First-principles data

Q: What does r2SCAN+rVV10 give for ordered CdSe0.8S0.2 (P3m1)?
A: The phonon free energy at 50 K is 23 meV/atom, the phonon free energy at 100 K is 16 meV/atom, the phonon free energy at 200 K is -11 meV/atom, the phonon free energy at 298 K is -50 meV/atom, the phonon free energy at 600 K is -212 meV/atom and the phonon free energy at 1000 K is -486 meV/atom.

Task: estimate the DFT-r2SCAN result for beta-Sn (I41/amd).
Answer: phonon free energy at 50 K 14 meV/atom, phonon free energy at 100 K 4 meV/atom, phonon free energy at 200 K -30 meV/atom, phonon free energy at 298 K -76 meV/atom, phonon free energy at 600 K -263 meV/atom and phonon free energy at 1000 K -570 meV/atom

Task: estimate the DFT-r2SCAN result for copper germanide (Cu5Ge) (Cmmm).
Answer: phonon free energy at 50 K 28 meV/atom, phonon free energy at 100 K 25 meV/atom, phonon free energy at 200 K 5 meV/atom, phonon free energy at 298 K -25 meV/atom, phonon free energy at 600 K -162 meV/atom and phonon free energy at 1000 K -403 meV/atom

Q: What does DFT-r2SCAN give for tantalum nickel boride (TaNiB2) (Pnma)?
A: The phonon free energy at 50 K is 74 meV/atom, the phonon free energy at 100 K is 73 meV/atom, the phonon free energy at 200 K is 65 meV/atom, the phonon free energy at 298 K is 51 meV/atom, the phonon free energy at 600 K is -29 meV/atom and the phonon free energy at 1000 K is -188 meV/atom.

Task: estimate the r2SCAN+U result for BaMn3(P2O7)2 (P21/c).
Answer: phonon free energy at 50 K 87 meV/atom, phonon free energy at 100 K 86 meV/atom, phonon free energy at 200 K 77 meV/atom, phonon free energy at 298 K 62 meV/atom, phonon free energy at 600 K -17 meV/atom and phonon free energy at 1000 K -173 meV/atom

Q: What does r2SCAN+rVV10 give for ordered MgTe0.5Se0.5 (Cm)?
A: The phonon free energy at 50 K is 32 meV/atom, the phonon free energy at 100 K is 27 meV/atom, the phonon free energy at 200 K is 6 meV/atom, the phonon free energy at 298 K is -26 meV/atom, the phonon free energy at 600 K is -165 meV/atom and the phonon free energy at 1000 K is -408 meV/atom.

Task: estimate the DFT-r2SCAN result for Sr2Ag(PO4)2 (C2/m).
Answer: phonon free energy at 50 K 79 meV/atom, phonon free energy at 100 K 77 meV/atom, phonon free energy at 200 K 66 meV/atom, phonon free energy at 298 K 48 meV/atom, phonon free energy at 600 K -40 meV/atom and phonon free energy at 1000 K -210 meV/atom

Q: What does DFT-r2SCAN give for the La-Ga compound LaGa2 (P6/mmm)?
A: The phonon free energy at 50 K is 23 meV/atom, the phonon free energy at 100 K is 17 meV/atom, the phonon free energy at 200 K is -8 meV/atom, the phonon free energy at 298 K is -44 meV/atom, the phonon free energy at 600 K is -199 meV/atom and the phonon free energy at 1000 K is -465 meV/atom.

Q: What does r2SCAN+rVV10 give for barium terbium silver sulfide (BaTbAgS3) (C2/m)?
A: The phonon free energy at 50 K is 27 meV/atom, the phonon free energy at 100 K is 21 meV/atom, the phonon free energy at 200 K is -2 meV/atom, the phonon free energy at 298 K is -36 meV/atom, the phonon free energy at 600 K is -185 meV/atom and the phonon free energy at 1000 K is -442 meV/atom.

Q: What does r2SCAN+rVV10 give for C7H6N2S (P21/m)?
A: The phonon free energy at 50 K is 207 meV/atom, the phonon free energy at 100 K is 206 meV/atom, the phonon free energy at 200 K is 201 meV/atom, the phonon free energy at 298 K is 192 meV/atom, the phonon free energy at 600 K is 148 meV/atom and the phonon free energy at 1000 K is 52 meV/atom.

Task: estimate the r2SCAN+U result for chromous fluoride (CrF2) (P21/c).
Answer: phonon free energy at 50 K 49 meV/atom, phonon free energy at 100 K 47 meV/atom, phonon free energy at 200 K 34 meV/atom, phonon free energy at 298 K 12 meV/atom, phonon free energy at 600 K -94 meV/atom and phonon free energy at 1000 K -293 meV/atom

Task: estimate the DFT-r2SCAN result for chalcopyrite CuBS2.
Answer: phonon free energy at 50 K 63 meV/atom, phonon free energy at 100 K 61 meV/atom, phonon free energy at 200 K 52 meV/atom, phonon free energy at 298 K 35 meV/atom, phonon free energy at 600 K -55 meV/atom and phonon free energy at 1000 K -230 meV/atom

Q: What does DFT-r2SCAN give for LGS (La3Ga5SiO14) (P3)?
A: The phonon free energy at 50 K is 68 meV/atom, the phonon free energy at 100 K is 66 meV/atom, the phonon free energy at 200 K is 55 meV/atom, the phonon free energy at 298 K is 37 meV/atom, the phonon free energy at 600 K is -53 meV/atom and the phonon free energy at 1000 K is -228 meV/atom.

Q: What does DFT-r2SCAN give for NiPd3S4 (P42/m)?
A: The phonon free energy at 50 K is 45 meV/atom, the phonon free energy at 100 K is 43 meV/atom, the phonon free energy at 200 K is 30 meV/atom, the phonon free energy at 298 K is 7 meV/atom, the phonon free energy at 600 K is -102 meV/atom and the phonon free energy at 1000 K is -305 meV/atom.

Task: estimate the DFT-r2SCAN result for calcium hafnium sulfide (Ca2Hf3S8) (C2/m).
Answer: phonon free energy at 50 K 37 meV/atom, phonon free energy at 100 K 33 meV/atom, phonon free energy at 200 K 17 meV/atom, phonon free energy at 298 K -10 meV/atom, phonon free energy at 600 K -134 meV/atom and phonon free energy at 1000 K -358 meV/atom

Q: What does DFT-r2SCAN give for Li-exchanged natrolite (Li2Al2Si3O10·2H2O)?
A: The phonon free energy at 50 K is 129 meV/atom, the phonon free energy at 100 K is 128 meV/atom, the phonon free energy at 200 K is 121 meV/atom, the phonon free energy at 298 K is 109 meV/atom, the phonon free energy at 600 K is 42 meV/atom and the phonon free energy at 1000 K is -95 meV/atom.

Task: estimate the r2SCAN+rVV10 result for calcium tin telluride (CaSn2Te3) (Immm).
Answer: phonon free energy at 50 K 15 meV/atom, phonon free energy at 100 K 7 meV/atom, phonon free energy at 200 K -25 meV/atom, phonon free energy at 298 K -69 meV/atom, phonon free energy at 600 K -249 meV/atom and phonon free energy at 1000 K -548 meV/atom

Task: estimate the DFT-r2SCAN result for copper metagermanate (CuGeO3) (P21/c).
Answer: phonon free energy at 50 K 73 meV/atom, phonon free energy at 100 K 72 meV/atom, phonon free energy at 200 K 64 meV/atom, phonon free energy at 298 K 49 meV/atom, phonon free energy at 600 K -30 meV/atom and phonon free energy at 1000 K -190 meV/atom

Q: What does r2SCAN+rVV10 give for Rb2Ge2S5 (C2/c)?
A: The phonon free energy at 50 K is 34 meV/atom, the phonon free energy at 100 K is 29 meV/atom, the phonon free energy at 200 K is 6 meV/atom, the phonon free energy at 298 K is -26 meV/atom, the phonon free energy at 600 K is -167 meV/atom and the phonon free energy at 1000 K is -412 meV/atom.

Q: What does DFT-r2SCAN give for Zn(OH)F (Pnma)?
A: The phonon free energy at 50 K is 119 meV/atom, the phonon free energy at 100 K is 117 meV/atom, the phonon free energy at 200 K is 108 meV/atom, the phonon free energy at 298 K is 93 meV/atom, the phonon free energy at 600 K is 11 meV/atom and the phonon free energy at 1000 K is -147 meV/atom.

Task: estimate the DFT-r2SCAN result for titanium diphosphide (TiP2) (Pnma).
Answer: phonon free energy at 50 K 52 meV/atom, phonon free energy at 100 K 51 meV/atom, phonon free energy at 200 K 43 meV/atom, phonon free energy at 298 K 26 meV/atom, phonon free energy at 600 K -65 meV/atom and phonon free energy at 1000 K -244 meV/atom

Q: What does DFT-r2SCAN give for barium lanthanum fluoride (BaLa2F8) (C2/m)?
A: The phonon free energy at 50 K is 39 meV/atom, the phonon free energy at 100 K is 36 meV/atom, the phonon free energy at 200 K is 20 meV/atom, the phonon free energy at 298 K is -5 meV/atom, the phonon free energy at 600 K is -126 meV/atom and the phonon free energy at 1000 K is -344 meV/atom.

Task: estimate the DFT-r2SCAN result for Fe2C (Pnnm).
Answer: phonon free energy at 50 K 63 meV/atom, phonon free energy at 100 K 62 meV/atom, phonon free energy at 200 K 53 meV/atom, phonon free energy at 298 K 36 meV/atom, phonon free energy at 600 K -53 meV/atom and phonon free energy at 1000 K -226 meV/atom

Q: What does r2SCAN+U give for MgFeP4O12 (C2/c)?
A: The phonon free energy at 50 K is 98 meV/atom, the phonon free energy at 100 K is 97 meV/atom, the phonon free energy at 200 K is 90 meV/atom, the phonon free energy at 298 K is 78 meV/atom, the phonon free energy at 600 K is 8 meV/atom and the phonon free energy at 1000 K is -134 meV/atom.